Crystal; Space group; Method; Result
CsCl-type CsBr; Pm-3m, #221; PET-MAD-S 1.6 (machine-learned potential); "cell volume (Z = 1) 80.87 Å³; volume per atom 40.43 Å³"
CoAlWO6; P312; r2SCAN meta-GGA; volume of the unit cell (Z = 1) 83.34 Å³
tetragonal Fe2CoNi; P4/mmm, #123; GGA-PBEsol; unit-cell volume (4 atoms) 43.14 Å³
rhombohedral Li2MnTeO6; R3, #146; r²SCAN+U; "conventional cell volume (hexagonal axes) 282.0 Å³; number of formula units Z 3"